First-principles data

crystal & space group & system & theory & result \\
\hline
MgIn2S4 & I-42m & at 600 K & r2SCAN+rVV10 & frequency below which phonons contribute 50% of κ_L 42 cm^-1; frequency below which phonons contribute 90% of κ_L 80 cm^-1 \\
tetragonal AuLaO & P4/nmm & - & HSE06 hybrid DFT & θ_D^el 186.6 K \\
monoclinic Fe2Se3S & Pm & - & r2SCAN meta-GGA & position of the strongest infrared absorption band 342 cm^-1; band strength A of the most intense IR absorption 685 km/mol; sum of infrared (IR) band intensities 2621 km/mol; ω_LO,max 395 cm^-1 \\
Ta4Nb4CoRu & Cmmm & - & r2SCAN meta-GGA & atomic volume 16.8 Å^3/atom \\